Calculated properties

compound  space group  method  unit-cell volume (hexagonal axes) [Å³]  number of atoms in the cell  volume per atom [Å³]
Sr3Bi2Se6  R-3m  HSE06+D3  934.9  33  28.33